{"formula": "Ge2NiYZn", "sg": "I-4m2, tetragonal", "xc": "PBEsol", "unit cell volume [Å³]": 164.1, "number of atoms in the cell": 10}
{"formula": "AgCo2GaTe4", "sg": "I-42m, tetragonal", "xc": "SevenNet-0 (machine-learned potential)", "remark": "not the ground state", "conventional cell volume [Å³]": 438.8, "number of atoms in the cell": 16}